Q: What does r2SCAN give for Hf<sub>2</sub>RuPdSb<sub>2</sub> [I-42d]?
A: The quadrupole coupling size (Ru) is 4.83 MHz, the highest NQR line (Ru) is 1.45 MHz, the field gradient Vzz (Sb) is -6.19 ×10²¹ V/m², the field gradient's asymmetry (Sb) is 0.83, the quadrupole coupling size (Sb) is 81.3 MHz and the highest NQR line (Sb) is 22.1 MHz.